DFT results

Compound; Space group; Functional; Result
AcH₂; Fm-3m; r²SCAN; "average Bader volume of Ac 28.8 Å3; average Bader volume of H 11.5 Å3"
Cs₂Pt₃USe₆; Fmmm; r2SCAN+rVV10; saturation magnetisation μ_0M_s 0.068 T